formula, space group, theory, remark, enthalpy of formation [eV atom⁻¹]
BaCaZnSb2, Cmc21, r²SCAN, -, -1.04
tantalum tungsten sulfide (TaW3S8), "P-6m2, No. 187", N12, doubtful: it includes the strain energy of another functional's geometry, -0.86
CaScP, P4/nmm, OFR2, -, -0.99
Sr3Lu4O9, R3, r2SCAN+D3(BJ), -, -3.56
magnesium iron oxide (MgFe2O5), "Cmcm, No. 63", r2SCAN+U, -, -1.69
lanthanum iridium arsenide (LaIrAs2), "Cmcm, No. 63", r²SCAN, -, -1.05
Hg7S2Se2Te3, "R3m, No. 160", r²SCAN, -, -0.18
AuZnAl4, I41/amd, DFT-LDA, -, -0.25